Simulation summary

* tetragonal K3NiCl6 [P4/mnc]: r²SCAN+U+rVV10 saturation magnetization 0.044 T
* orthorhombic Ba6SrCa2 [Fmmm]: DFT (r2SCAN) saturation magnetization 0.010 T, spin polarization at the Fermi level 3 %
* NiPt3 [C2/m]: DFT (r2SCAN) saturation magnetization 0.37 T, spin polarization at the Fermi level -25 %
* ThPa3O8 [R-3m]: DFT (r2SCAN) saturation magnetization 0.21 T, spin polarization at the Fermi level 97 %
* monoclinic Tl4CrBr7 [C2/m]: r²SCAN+U+rVV10 saturation magnetization 0.094 T, spin polarization at the Fermi level 50 %
* trigonal RbCaUI6 [P-31c]: r²SCAN+U saturation magnetization 0.077 T
* rhombohedral Tl3CrU3S8 [R-3m]: r²SCAN+rVV10 saturation magnetization 0.32 T, spin polarization at the Fermi level 100 %
* rhombohedral GdGa3(BO3)4 [R32]: DFT (r2SCAN) saturation magnetization 0.42 T
* orthorhombic Cs2KMnAs2 [Ibam]: r²SCAN+rVV10 saturation magnetization 0.23 T, spin polarization at the Fermi level 100 %
* tetragonal YScMgCo [P4mm]: DFT (r2SCAN) saturation magnetization 0.14 T, spin polarization at the Fermi level 84 %
* triclinic RbPdH2F8 [P-1]: DFT (r2SCAN) saturation magnetization 0.067 T
* monoclinic FeGaSbO6 [C2/c]: r²SCAN+U saturation magnetization 0.12 T
* orthorhombic Y4PdTe [Pnma]: DFT (r2SCAN) saturation magnetization 0.11 T, spin polarization at the Fermi level -4 %
* hexagonal ScHf [P-6m2]: DFT (r2SCAN) saturation magnetization 0.054 T, spin polarization at the Fermi level -1 %
* tetragonal Mn5Si3O12 [I4_1/a]: r²SCAN+U saturation magnetization 1.29 T
* rhombohedral Tl2MgCr3F12 [R-3m]: r²SCAN+U saturation magnetization 0.42 T, spin polarization at the Fermi level 100 %
* Na3MnPu2Se6 [C2/m]: r²SCAN+rVV10 saturation magnetization 0.55 T, spin polarization at the Fermi level 100 %
* Na2AgMnBr6 [P1]: r²SCAN+U+rVV10 saturation magnetization 0.17 T, spin polarization at the Fermi level 100 %
* SrNi4As2 [Cmmm]: DFT (r2SCAN) saturation magnetization 0.056 T, spin polarization at the Fermi level -27 %
* KGaPaBr6 [P-31c]: r²SCAN+rVV10 saturation magnetization 0.035 T
* Cs2NaPuCl6 [I4/m]: r²SCAN+U saturation magnetization 0.18 T
* triclinic InV(BF4)F2 [P1]: r²SCAN+U+rVV10 saturation magnetization 0.25 T
* cubic ScZrCo4 [F-43m]: DFT (r2SCAN) saturation magnetization 0.53 T, spin polarization at the Fermi level -20 %
* monoclinic Na2ZnMn2O6 [C2/m]: r²SCAN+U saturation magnetization 0.58 T
* cubic K2LiZnF6 [Fm-3m]: DFT (r2SCAN) saturation magnetization 0.093 T, spin polarization at the Fermi level -100 %
* hexagonal Sc6FeSn2 [P-62m]: DFT (r2SCAN) saturation magnetization 0.064 T, spin polarization at the Fermi level 18 %
* monoclinic Na2MnCrTe4 [P2/m]: r²SCAN+rVV10 saturation magnetization 0.39 T, spin polarization at the Fermi level 99 %
* monoclinic LiZnF4 [P2_1/c]: DFT (r2SCAN) saturation magnetization 0.18 T
* hexagonal EuYbSn [P6_3/mmc]: DFT (r2SCAN) saturation magnetization 0.91 T, spin polarization at the Fermi level 88 %
* monoclinic MnAuSe4 [P2/m]: DFT (r2SCAN) saturation magnetization 0.33 T, spin polarization at the Fermi level 93 %
* trigonal CaZnVF6 [P-31c]: r²SCAN+U saturation magnetization 0.29 T
* hexagonal Y4AuC2Bi [P-6m2]: DFT (r2SCAN) saturation magnetization 0.051 T, spin polarization at the Fermi level 18 %